Simulation summary

crystal	symmetry	method	R at λ = 450 nm [%]	R at λ = 550 nm [%]	R at λ = 633 nm [%]	R at λ = 650 nm [%]
tetragonal ordered YAs<sub>0.5</sub>P<sub>0.5</sub>	P4/mmm	r²SCAN	35	35	37	37